According to r2SCAN+rVV10, Tl(0001) (P6₃/mmc)/In₅Cl₉(10-11) (R-3c) (remark: this method failed a lab check: work of separation) has an ideal work of separation of 0.228 J m-2.
According to r2SCAN+rVV10, Ta₂GaC(0001) (P6₃/mmc)/SrAs(10-10) (P-62m) (remark: this method failed a lab check: work of separation) has an ideal work of separation of 2.44 J m-2.
At the r2SCAN+rVV10 level, the Pt₃Sn(111)/B-ended ReB₂(0001) interface shows an ideal work of separation of 2.26 J m-2, an adhesion work (no more than twice the surface energy of the metal) of 2.26 J m-2, a contact angle (CA) of 71 deg and an interfacial spacing d of 1.49 Å.
At the r2SCAN+rVV10 level, MoS₂(0001) (R3m)/Na₃P(0001) (P6₃/mmc) shows an ideal work of separation of 0.49 J m-2, a shortest film–substrate distance of 2.80 Å and an interface dipole (ID) of 2.10 eV.
At the r2SCAN+rVV10 level, Ag(111) on ZrN(001) (rock salt structure) shows an ideal work of separation of 1.81 J m-2, an adhesion work (no more than twice the surface energy of the metal) of 1.81 J m-2, a contact angle (CA) of 63 deg and an interfacial spacing d of 2.79 Å.
According to r2SCAN+rVV10, MnPt(001) (P4/mmm)/CuAu₃(100) (Pm-3m) has an ideal work of separation of 3.96 J m-2, a shortest film–substrate distance of 2.69 Å and a ΔΦ (MnPt relative to CuAu₃) of -0.50 eV.
At the r2SCAN+rVV10 level, MgGeAs₂(100) (I-42d)/Al₂O₃(100) (C2/m) shows an ideal work of separation of 0.478 J m-2, a shortest film–substrate distance of 2.02 Å and an interface dipole (ID) of 0.192 eV.
According to r2SCAN+rVV10, ScS(100) (Fm-3m)/Mo(110) (Im-3m) has an ideal work of separation of 2.43 J m-2, a shortest film–substrate distance of 2.59 Å and a ΔΦ (ScS relative to Mo) of -1.93 eV.